Calculated properties

| compound | space group | theory | E_form [eV per atom] |
|---|---|---|---|
| orthorhombic Mn₂BiO₅ | #55 | revPBE | -1.5 |